Computed values

* Tl2HgBr4 (C2/m, #12): r²SCAN+rVV10 unit-cell volume 450.4 Å³, number of atoms in the cell 14, volume per atom 32.17 Å³